First-principles data

Crystal	Space group	Functional	Remark	Result
Hg2Mn2MgTe5	Imm2	MACE-MPA-0 (machine-learned potential)	not the ground state	cell volume V 696.6 Å³; number of atoms in the cell 20
Cu2Pt3Mg	Cmmm	r²SCAN	-	cell volume V 338.2 Å³; number of formula units Z 4
RuCaSb2Te6	Pmn21	r²SCAN	-	cell volume V 2507 Å³; number of atoms in the cell 80
PtPdLaGe2	I-4m2	HSE	-	cell volume V (Z = 2) 194.1 Å³
RhCa2O4	Pbam	r²SCAN	-	cell volume V (Z = 2) 171.6 Å³; volume per atom 12.26 Å³
Zr5Y2O13	R3	r²SCAN	-	cell volume V (hexagonal axes, 120 atoms) 1452 Å³; volume per atom 12.10 Å³
WC-type ZrS	-	PET-OMAD-S (machine-learned potential)	-	cell volume V (Z = 1) 34.53 Å³
Bi2RbF7	C2/m	r2SCAN+rVV10	-	cell volume V (20 atoms) 333.8 Å³; volume per atom 16.69 Å³
Sb2SSe2	C2/m	r2SCAN+D4	-	cell volume V (Z = 2) 262.9 Å³; volume per atom 26.29 Å³
MoBO4	I-4	r²SCAN	-	cell volume V (Z = 2) 169.5 Å³
CrWO6	P6/mmm	DFT-LDA	-	cell volume V (24 atoms) 327.7 Å³
LiCu3	Pm-3m	r2SCAN-L	-	cell volume V (Z = 1) 47.31 Å³
Cu3Ni2	C2/m	EAM (force field)	-	cell volume V 115.7 Å³; number of atoms in the cell 10
B5AlN4P2	R3	PET-MAD-S 1.6 (machine-learned potential)	-	cell volume V (hexagonal axes) 321.6 Å³; number of formula units Z 3
Ba4CaO5	R-3m	r2SCAN+rVV10	-	cell volume V (hexagonal axes) 582.6 Å³; number of formula units Z 3; volume per atom 19.42 Å³
ZnZr2C	P63/mmc	GGA-PBEsol	-	cell volume V 132.5 Å³; number of atoms in the cell 8